| formula | symmetry | functional | result |
|---|---|---|---|
| Na₂Ti₂As₂N | I4/mmm | r2SCAN+rVV10 | calculated density 4.11 g/cm3; energy above the convex hull of competing phases 48 meV atom⁻¹; crystal binding energy relative to isolated atoms 4.37 eV atom⁻¹; electronic DOS g(EF) 0.37 per eV per atom |
| Ca₂Pt | Pnma | r2SCAN, for the best-conducting or the mean polarisation | energy ħω_pl of the lowest plasma resonance (highest-conductivity or mean polarisation) 10.10 eV |